DFT results

| compound | symmetry | case | method | result |
|---|---|---|---|---|
| IrAgB | Fdd2 | - | r2SCAN | states at the Fermi level 0.17 per eV per atom |
| Mn2CrAl | P4/mmm | - | r2SCAN | resistivity times mean free path along worst axis 14.5 ×10⁻¹⁶ Ω m²; spin polarisation of current 40 % |
| Zn2SnO4 | P4122 | Zn migration by the interstitial mechanism, charge: 2, path: the easiest | HSE06 on a learned potential's paths | migration barrier 0.40 eV |
| IrBiBr6 | C2, No. 5 | - | HSE06 | theoretical band gap 2.6 eV |